In2S2Se (space group I41md); r²SCAN; electron effective mass 0.28 electron masses
K3Ag3ZnF8 (space group R-3m); r²SCAN; energy above hull 63 meV/atom; cohesive energy 3.45 eV/atom; density 4.29 g/cm³
SrAl2SiO3N2 (space group P212121); r²SCAN; highest polar longitudinal frequency 1035 cm-1
Ca5AuSi2 (space group I4/mcm); r²SCAN; reflectance (450 nm) 49 %; reflectance (550 nm) 41 %; reflectance (633 nm) 40 %; reflectance (650 nm) 41 %
NiGeO2 (space group P1); r²SCAN; volume 11.7 Å³ per atom
amorphous tin germanium zinc oxide (Ge/(Sn+Ge+Zn) = 0.14, Zn/(Sn+Ge+Zn) = 0.06); r2SCAN+rVV10 (remark: a learned potential made the glass); harmonic heat capacity (100 K) 0.162 J/(g K); harmonic heat capacity (150 K) 0.243 J/(g K); harmonic heat capacity (200 K) 0.307 J/(g K); harmonic heat capacity (250 K) 0.355 J/(g K); harmonic heat capacity (300 K) 0.391 J/(g K); harmonic heat capacity (400 K) 0.437 J/(g K)
CuAl2O4 (space group Cm), at a temperature of 600 K; r²SCAN; frequency below which heat is carried (50%) 71 cm-1; frequency below which heat is carried (90%) 303 cm-1
Zr2Pt2InSb (space group I-42d); r²SCAN; strongest infrared line 187 cm-1; strongest infrared line's intensity 378 km/mol; total infrared intensity 982 km/mol; highest polar longitudinal frequency 223 cm-1
YxBa1−xSi (x = 0.233) (space group Cmcm), random mixed crystal; r²SCAN; volume 29.0 Å³ per atom
beta-Ga2O3 (space group C2/m), Mg on Ga's site next to S on O's site; PBE0; binding energy (positive if they attract) (Mg_Ga(-1) + S_O(+2) → Mg_Ga–S_O(+1)) 0.89 eV; binding energy (positive if they attract) (Mg_Ga(-1) + S_O(0) → Mg_Ga–S_O(-1)) -0.09 eV
PtSe2 (space group R-3m), (0001) slab, outermost layer Se, subsurface Pt, Se and Se, from the bulk band edges; r2SCAN+rVV10; surface ionization energy 5.07 eV
PtPdSi4 (space group P4/mmm), at a pressure of 10 GPa; GGA-PBEsol; volume 15.0 Å³ per atom